Formula  Space group  Theory  Unit cell volume [Å³]  Number of atoms in the cell
inverse spinel Ga$_{2}$FeO$_{4}$  Imma  r²SCAN+U  292.0  28